First-principles data

With r²SCAN+rVV10, we obtain for glassy Si₂₀.₃Al₁₃.₄Zr₂.₅O₆₀N₃.₈ (remark: a learned potential made the glass; this method failed its lab check; its conductivities tend to be low) a 600 K thermal conductivity by the Allen-Feldman (AF) method of 1.19 W/mK.
Calculations on glassy Si₃₇.₃O₃₈.₉N₂₃.₈ with r²SCAN+rVV10 (remark: a learned potential made the glass; the cells have voids; this method failed its lab check; its conductivities tend to be low) yield a 600 K thermal conductivity by the Allen-Feldman (AF) method of 1.40 W/mK.
With r²SCAN+rVV10, we obtain for glassy Si₂₂.₂Al₁₄.₈O₅₆.₁N₆.₉ (remark: a learned potential made the glass; this method failed its lab check; its conductivities tend to be low) a 600 K thermal conductivity by the Allen-Feldman (AF) method of 1.27 W/mK.
With r²SCAN+rVV10, we obtain for glassy gallium-arsenic-antimony-selenium (14 at.% Ga, 24 at.% As, 14 at.% Sb and 48 at.% Se) (remark: a learned potential made the glass; this method failed its lab check; its conductivities tend to be low) a 100 K thermal conductivity by the Allen-Feldman (AF) method of 0.150 W/mK, a 150 K thermal conductivity by the Allen-Feldman (AF) method of 0.160 W/mK, a 200 K thermal conductivity by the Allen-Feldman (AF) method of 0.164 W/mK, a 250 K thermal conductivity by the Allen-Feldman (AF) method of 0.167 W/mK, a 400 K thermal conductivity by the Allen-Feldman (AF) method of 0.169 W/mK and a 500 K thermal conductivity by the Allen-Feldman (AF) method of 0.170 W/mK.
With r²SCAN+rVV10, we obtain for amorphous Ga71Mg29 oxide (remark: a learned potential made the glass; this method failed its lab check; its conductivities tend to be low) a 100 K thermal conductivity by the Allen-Feldman (AF) method of 0.524 W/mK, a 150 K thermal conductivity by the Allen-Feldman (AF) method of 0.718 W/mK, a 200 K thermal conductivity by the Allen-Feldman (AF) method of 0.845 W/mK, a 250 K thermal conductivity by the Allen-Feldman (AF) method of 0.932 W/mK, a 400 K thermal conductivity by the Allen-Feldman (AF) method of 1.07 W/mK and a 500 K thermal conductivity by the Allen-Feldman (AF) method of 1.11 W/mK.
With r²SCAN+rVV10, we obtain for glassy Zn₃₄.₁Al₈.₃Sn₃.₇O₅₃.₉ (remark: a learned potential made the glass; this method failed its lab check; its conductivities tend to be low) a 100 K thermal conductivity by the Allen-Feldman (AF) method of 0.425 W/mK, a 150 K thermal conductivity by the Allen-Feldman (AF) method of 0.550 W/mK, a 200 K thermal conductivity by the Allen-Feldman (AF) method of 0.633 W/mK, a 250 K thermal conductivity by the Allen-Feldman (AF) method of 0.690 W/mK, a 400 K thermal conductivity by the Allen-Feldman (AF) method of 0.778 W/mK and a 500 K thermal conductivity by the Allen-Feldman (AF) method of 0.805 W/mK.
With r²SCAN+rVV10, we obtain for glassy Hf₂₅.₉Ba₁₁.₁O₆₃ (remark: a learned potential made the glass; this method failed its lab check; its conductivities tend to be low) a 100 K thermal conductivity by the Allen-Feldman (AF) method of 0.338 W/mK, a 150 K thermal conductivity by the Allen-Feldman (AF) method of 0.443 W/mK, a 200 K thermal conductivity by the Allen-Feldman (AF) method of 0.521 W/mK, a 250 K thermal conductivity by the Allen-Feldman (AF) method of 0.577 W/mK, a 400 K thermal conductivity by the Allen-Feldman (AF) method of 0.665 W/mK and a 500 K thermal conductivity by the Allen-Feldman (AF) method of 0.692 W/mK.
With r²SCAN+rVV10, we obtain for glassy Ti₁₇.₄Hf₈.₇La₈.₇O₆₅.₂ (remark: a learned potential made the glass; this method failed its lab check; its conductivities tend to be low) a 600 K thermal conductivity by the Allen-Feldman (AF) method of 1.00 W/mK.
Calculations on glassy antimony-sulfur (46 at.% Sb and 54 at.% S) with r²SCAN+rVV10 (remark: a learned potential made the glass; this method failed its lab check; its conductivities tend to be low) yield a 600 K thermal conductivity by the Allen-Feldman (AF) method of 0.196 W/mK.
Calculations on glassy Hf₁₉.₁Si₉.₉Sc₅.₁O₆₅.₈ with r²SCAN+rVV10 (remark: a learned potential made the glass; this method failed its lab check; its conductivities tend to be low) yield a 600 K thermal conductivity by the Allen-Feldman (AF) method of 0.829 W/mK.
With r²SCAN+rVV10, we obtain for glassy Al₁₆.₈Zn₁₅.₁In₁₁.₂O₅₇ (remark: a learned potential made the glass; this method failed its lab check; its conductivities tend to be low) a 100 K thermal conductivity by the Allen-Feldman (AF) method of 0.430 W/mK, a 150 K thermal conductivity by the Allen-Feldman (AF) method of 0.589 W/mK, a 200 K thermal conductivity by the Allen-Feldman (AF) method of 0.702 W/mK, a 250 K thermal conductivity by the Allen-Feldman (AF) method of 0.782 W/mK, a 400 K thermal conductivity by the Allen-Feldman (AF) method of 0.910 W/mK and a 500 K thermal conductivity by the Allen-Feldman (AF) method of 0.950 W/mK.
Calculations on glassy SiC:H (75 at.% Si, 5 at.% C and 20 at.% H, density 2.280 g/cm³) with r²SCAN+rVV10 (remark: a learned potential made the glass; the alloy has partly unmixed; this method failed its lab check; its conductivities tend to be low) yield a 600 K thermal conductivity by the Allen-Feldman (AF) method of 0.682 W/mK.
Calculations on glassy Hf₁₆Si₉.₉Mg₆.₄Ti₃.₂O₆₄.₅ with r²SCAN+rVV10 (remark: a learned potential made the glass; this method failed its lab check; its conductivities tend to be low) yield a 100 K thermal conductivity by the Allen-Feldman (AF) method of 0.370 W/mK, a 150 K thermal conductivity by the Allen-Feldman (AF) method of 0.517 W/mK, a 200 K thermal conductivity by the Allen-Feldman (AF) method of 0.627 W/mK, a 250 K thermal conductivity by the Allen-Feldman (AF) method of 0.706 W/mK, a 400 K thermal conductivity by the Allen-Feldman (AF) method of 0.841 W/mK and a 500 K thermal conductivity by the Allen-Feldman (AF) method of 0.886 W/mK.
With r²SCAN+rVV10, we obtain for glassy In₂₆.₁Zn₁₇.₄O₅₆.₅ (remark: a learned potential made the glass; this method failed its lab check; its conductivities tend to be low) a 600 K thermal conductivity by the Allen-Feldman (AF) method of 0.863 W/mK.
With r²SCAN+rVV10, we obtain for glassy SiB₁.₃₂₆ (density 2.421 g/cm³) (remark: a learned potential made the glass; this method failed its lab check; its conductivities tend to be low) a 100 K thermal conductivity by the Allen-Feldman (AF) method of 0.403 W/mK, a 150 K thermal conductivity by the Allen-Feldman (AF) method of 0.581 W/mK, a 200 K thermal conductivity by the Allen-Feldman (AF) method of 0.692 W/mK, a 250 K thermal conductivity by the Allen-Feldman (AF) method of 0.763 W/mK, a 400 K thermal conductivity by the Allen-Feldman (AF) method of 0.861 W/mK and a 500 K thermal conductivity by the Allen-Feldman (AF) method of 0.889 W/mK.
With r²SCAN+rVV10, we obtain for amorphous Si70Al30 oxide (remark: a learned potential made the glass; this method failed its lab check; its conductivities tend to be low) a 100 K thermal conductivity by the Allen-Feldman (AF) method of 0.466 W/mK, a 150 K thermal conductivity by the Allen-Feldman (AF) method of 0.662 W/mK, a 200 K thermal conductivity by the Allen-Feldman (AF) method of 0.800 W/mK, a 250 K thermal conductivity by the Allen-Feldman (AF) method of 0.900 W/mK, a 400 K thermal conductivity by the Allen-Feldman (AF) method of 1.08 W/mK and a 500 K thermal conductivity by the Allen-Feldman (AF) method of 1.14 W/mK.
With r²SCAN+rVV10, we obtain for glassy SiB₂.₂₉₂N₀.₈₇₅ (density 2.446 g/cm³) (remark: a learned potential made the glass; the alloy has partly unmixed; this method failed its lab check; its conductivities tend to be low) a 100 K thermal conductivity by the Allen-Feldman (AF) method of 0.426 W/mK, a 150 K thermal conductivity by the Allen-Feldman (AF) method of 0.663 W/mK, a 200 K thermal conductivity by the Allen-Feldman (AF) method of 0.841 W/mK, a 250 K thermal conductivity by the Allen-Feldman (AF) method of 0.969 W/mK, a 400 K thermal conductivity by the Allen-Feldman (AF) method of 1.18 W/mK and a 500 K thermal conductivity by the Allen-Feldman (AF) method of 1.25 W/mK.
Calculations on glassy Hf₁₂.₈Zr₉.₉Y₇.₁Sc₅.₇O₆₄.₅ with r²SCAN+rVV10 (remark: a learned potential made the glass; this method failed its lab check; its conductivities tend to be low) yield a 100 K thermal conductivity by the Allen-Feldman (AF) method of 0.435 W/mK, a 150 K thermal conductivity by the Allen-Feldman (AF) method of 0.613 W/mK, a 200 K thermal conductivity by the Allen-Feldman (AF) method of 0.742 W/mK, a 250 K thermal conductivity by the Allen-Feldman (AF) method of 0.832 W/mK, a 400 K thermal conductivity by the Allen-Feldman (AF) method of 0.972 W/mK and a 500 K thermal conductivity by the Allen-Feldman (AF) method of 1.01 W/mK.
With r²SCAN+rVV10, we obtain for amorphous Ta58Bi19Ti16Hf7 oxide (remark: a learned potential made the glass; this method failed its lab check; its conductivities tend to be low) a 600 K thermal conductivity by the Allen-Feldman (AF) method of 0.813 W/mK.
With r²SCAN+rVV10, we obtain for glassy Si₂₁.₁B₁₁.₃Zr₂.₈O₆₄.₈ (remark: a learned potential made the glass; this method failed its lab check; its conductivities tend to be low) a 100 K thermal conductivity by the Allen-Feldman (AF) method of 0.364 W/mK, a 150 K thermal conductivity by the Allen-Feldman (AF) method of 0.486 W/mK, a 200 K thermal conductivity by the Allen-Feldman (AF) method of 0.573 W/mK, a 250 K thermal conductivity by the Allen-Feldman (AF) method of 0.638 W/mK, a 400 K thermal conductivity by the Allen-Feldman (AF) method of 0.761 W/mK and a 500 K thermal conductivity by the Allen-Feldman (AF) method of 0.810 W/mK.
With r²SCAN+rVV10, we obtain for glassy Zn₂₁.₇In₁₆.₉Sn₄.₈O₅₆.₆ (remark: a learned potential made the glass; this method failed its lab check; its conductivities tend to be low) a 100 K thermal conductivity by the Allen-Feldman (AF) method of 0.453 W/mK, a 150 K thermal conductivity by the Allen-Feldman (AF) method of 0.583 W/mK, a 200 K thermal conductivity by the Allen-Feldman (AF) method of 0.669 W/mK, a 250 K thermal conductivity by the Allen-Feldman (AF) method of 0.727 W/mK, a 400 K thermal conductivity by the Allen-Feldman (AF) method of 0.814 W/mK and a 500 K thermal conductivity by the Allen-Feldman (AF) method of 0.839 W/mK.
With r²SCAN+rVV10, we obtain for amorphous Si90Y10 oxynitride with 48% N (remark: a learned potential made the glass; this method failed its lab check; its conductivities tend to be low) a 100 K thermal conductivity by the Allen-Feldman (AF) method of 0.416 W/mK, a 150 K thermal conductivity by the Allen-Feldman (AF) method of 0.635 W/mK, a 200 K thermal conductivity by the Allen-Feldman (AF) method of 0.801 W/mK, a 250 K thermal conductivity by the Allen-Feldman (AF) method of 0.925 W/mK, a 400 K thermal conductivity by the Allen-Feldman (AF) method of 1.15 W/mK and a 500 K thermal conductivity by the Allen-Feldman (AF) method of 1.23 W/mK.
Calculations on glassy Hf₁₃.₈Al₁₂.₃La₁₁.₂O₆₂.₈ with r²SCAN+rVV10 (remark: a learned potential made the glass; this method failed its lab check; its conductivities tend to be low) yield a 600 K thermal conductivity by the Allen-Feldman (AF) method of 0.900 W/mK.
Calculations on glassy In₂₈.₈Hf₇.₇Ga₁.₉O₆₁.₅ with r²SCAN+rVV10 (remark: a learned potential made the glass; this method failed its lab check; its conductivities tend to be low) yield a 100 K thermal conductivity by the Allen-Feldman (AF) method of 0.447 W/mK, a 150 K thermal conductivity by the Allen-Feldman (AF) method of 0.592 W/mK, a 200 K thermal conductivity by the Allen-Feldman (AF) method of 0.693 W/mK, a 250 K thermal conductivity by the Allen-Feldman (AF) method of 0.763 W/mK, a 400 K thermal conductivity by the Allen-Feldman (AF) method of 0.870 W/mK and a 500 K thermal conductivity by the Allen-Feldman (AF) method of 0.901 W/mK.